Computed values

With r2SCAN, we obtain for wurtzite BeO [P63mc] a largest Pockels coefficient of 1.35 pm/V, a largest n3r of 6.98 pm/V and a largest n3r over the permittivity along the field of 0.93 pm/V. Calculations on Y₃Zn₃Ge [Imm2] with r2SCAN yield an elastic constant (C44) of 50.2 GPa, an elastic constant (C55) of 42.1 GPa and an elastic constant (C66) of 59.1 GPa. Calculations on Mg2Cu on GaN(10-10) with r2SCAN with HSE06 band edges (remark: this method failed its lab check) yield an electron barrier of 1.35 eV and a hole barrier of 1.80 eV. Calculations on Be₃Rh₂I₁₂ [P622] with r2SCAN yield a density of 3.16 g/cm³, an energy above competing phases of 56 meV/atom and a cohesive energy of 2.67 eV/atom.